Calculated properties

Q: What does DFT-PBE give for MnFeNi6 (space group Cmmm) (remark: another spin order may be lower)?
A: The total magnetic moment per formula unit is 9.79 μB.

Task: estimate the DFT-HSE06 result for CaBiTaO$_{5}$ (space group Pbca).
Answer: total magnetic moment 0.00 μB/formula unit

Q: What does r2SCAN+rVV10 give for Ag3TaS4 (space group Pmn21)?
A: The magnetic moment per formula unit is 0.00 μB.

Task: estimate the PBEsol+SOC result for MgTi$_{3}$Cu$_{4}$ (space group R-3m) (remark: another spin order may be lower).
Answer: M$_{tot}$ per f.u. 1.94 Bohr magnetons

Q: What does DFT-PBE give for Tl$_{3}$BO$_{3}$ (thallium(I) orthoborate) (space group P6$_{3}$/m)?
A: The M$_{tot}$ per f.u. is 0.00 Bohr magnetons.

Task: estimate the DFT-r2SCAN result for YFe2Rh3Sb3 (space group Imm2).
Answer: total spin moment 7.00 μB per formula unit

Q: What does DFT-r2SCAN give for CsZr12Bi8N8 (space group R-3m)?
A: The magnetic moment is 0.00 μB/formula unit.

Task: estimate the DFT-r2SCAN result for Ca3Ho4O9 (space group C2/m) (remark: 4f moments left out).
Answer: total magnetic moment 0.00 μB/formula unit

Task: estimate the DFT-PBEsol result for PtCoAl$_{2}$ (space group P4/mmm).
Answer: magnetic moment 0.73 μB per formula unit

Task: estimate the LDA (VWN) result for Pt$_{3}$Fe (space group Cmmm).
Answer: total magnetic moment per formula unit 3.94 μB

Q: What does DFT-r2SCAN give for NaCl-type copper monobromide?
A: The total magnetic moment per formula unit is 0.00 μB.

Task: estimate the DFT-r2SCAN result for YIn2O2 (space group P-3m1).
Answer: total magnetic moment 0.00 μB per formula unit

Task: estimate the r2SCAN+U result for Ca2Nd2FeNb3O14 (space group P2/c) (remark: 4f moments left out).
Answer: total magnetic moment 0.00 μB per formula unit

Q: What does DFT-PBE give for BeC$_{2}$N$_{4}$H$_{2}$ (space group Cc)?
A: The net magnetic moment is 0.00 μB per formula unit.

Q: What does r2SCAN+rVV10 give for PbAu$_{2}$O$_{4}$ (space group I4$_{1}$/a)?
A: The total magnetic moment per formula unit is 0.00 μB.

Task: estimate the DFT-r2SCAN result for Ba$_{4}$ZnO (space group R-3m) (remark: the magnetic order is undecided).
Answer: net moment 0.00 μB/formula unit